Simulation summary

DFT-r2SCAN gives Y6Zn2S3 (C2/m) a compression modulus of 67 GPa.
DFT-PBEsol gives Zr8N2O3 (C2/m) a compression modulus of 188 GPa.